Simulation summary

crystal  space group  theory  result  expt.
Ca2HfTiP4  P2/m, No. 10  DFT (r2SCAN)  ΔE_hull 31 meV per atom; energy of cohesion 4.94 eV/atom; electronic density of states at the Fermi level N(EF) 0.15 per eV per atom; bare Sommerfeld coefficient 2.80 mJ/(mol K²); mass density 4.43 g/cc; energy of formation including the spin-orbit interaction -1.345 eV/atom  -
TiNiGe  Pnma  PBEsol+DMFT  Sommerfeld coefficient γ 0.960 mJ/(mol K²)  -
beta-Ta  P4_2/mnm, No. 136  r2SCAN with the coupling to phonons  r2SCAN Sommerfeld coefficient 3.53 mJ/(mol K²)  Ta (Im-3m): Sommerfeld coefficient = 5.9 mJ/(mol K²) (normal state, low-temperature heat capacity)
Ru3TiAl2  P-3m1, No. 164  PET-OMAD-S (machine-learned potential)  mean coefficient of linear thermal expansion at T = 300 K 8.036 ×10⁻⁶ K⁻¹; macroscopic Grüneisen parameter at 300 K 1.761; CP(T = 300 K) 136.50 J/(mol K); entropy at 298.15 K 157.50 J/(mol K)  -